Calculated properties

According to r2SCAN, Ti2NiAl3 [P63/mmc] has a μ_Ti of 0.91 μB and a μ_Ni of 0.25 μB.

At the r2SCAN level, IrNi14Ru [Amm2] shows a μ_Ru of 0.75 μB and a μ_Ir of 0.39 μB.

At the r2SCAN level, Ca8GaZn2 [Cm] shows a μ_Zn of 0.13 μB and a μ_Ga of 0.12 μB.

According to r2SCAN+U, CaCoO6Te [Cc] has a μ_Co of 0.91 μB.

According to r2SCAN+U, V(CO3)2 [P21/c] has a μ_V of 0.83 μB.

According to r2SCAN+U, IrNaNiO4 [Imma] has a μ_Ni of 1.58 μB and a μ_Ir of -0.78 μB.

At the r2SCAN+rVV10 level, CCl18Cs2Sc7 [R-3] shows a μ_C of -0.04 μB.

According to r2SCAN, CoHf3S6 [R-3] has a μ_Co of 1.83 μB.

According to r2SCAN+U, CuMnO3 [P-1] has a μ_Cu of -0.66 μB and a μ_Mn of 2.60 μB.

At the r2SCAN level, CoCu4Pt5 [P4/mmm] shows a μ_Co of 2.26 μB.

According to r2SCAN, Co8NbSc3 [R3m] has a μ_Nb of -0.51 μB.

According to r2SCAN+U, CrCs3F6 [C2/m] has a μ_Cr of 2.42 μB.

According to r2SCAN, BaMgSr4 [P4/mmm] has a μ_Ba of 0.09 μB and a μ_Mg of -0.08 μB.

According to r2SCAN, Sc2IrAl3 [P63/mmc] has a μ_Sc of 0.10 μB and a μ_Ir of -0.04 μB.

At the r2SCAN level, Pt5V [Cmmm] shows a μ_V of 1.42 μB.

According to r2SCAN, Ca2CuO8P2 [P-1] has a μ_Cu of 0.70 μB.

At the r2SCAN+rVV10 level, Cl6PuTl3 [P21/c] shows a μ_Pu of 4.70 μB.

According to r2SCAN+U, CrF7La [P21/c] has a μ_Cr of 1.62 μB.

According to r2SCAN+rVV10, FeN2Se2 [C2/m] has a μ_Fe of 1.88 μB and a μ_Se of -0.04 μB.

At the r2SCAN+rVV10 level, AlMnSe5Sr2 [Cmc21] shows a μ_Mn of 3.99 μB.

According to r2SCAN, CeN [Fm-3m] has a μ_Ce of 0.60 μB and a μ_N of -0.05 μB.

At the r2SCAN level, Fe3Mn [I4/mmm] shows a μ_Mn of 3.46 μB.

According to r2SCAN, Al8Fe4Hf [I4/mmm] has a μ_Hf of -0.24 μB and a μ_Fe of 1.84 μB.

At the r2SCAN level, Mo2Pt9Zn [P4/mmm] shows a μ_Mo of 1.04 μB.

According to r2SCAN, ZrV4Mn5 [P4/mmm] has a μ_Zr of -0.71 μB.

According to r2SCAN+U, Ca2CoNpO6 [P21/c] has a μ_Co of 2.58 μB and a μ_Np of 1.17 μB.

At the r2SCAN level, CrRh6Zn5 [Cmmm] shows a μ_Cr of 2.57 μB.

At the r2SCAN+U level, Cl4La3O4Pu [Pmm2] shows a μ_Pu of 4.41 μB.

At the r2SCAN level, AlCoNi2 [F-43m] shows a μ_Co of 1.70 μB and a μ_Al of -0.04 μB.

According to r2SCAN, CuHLiO5S [P21/m] has a μ_Cu of 0.70 μB.

At the r2SCAN+U level, CrGaLiO4 [C2/c] shows a μ_Cr of 1.75 μB.

At the r2SCAN+U level, Gd2NiO6Pt [P21/c] shows a μ_Ni of 1.66 μB and a μ_Pt of 0.05 μB.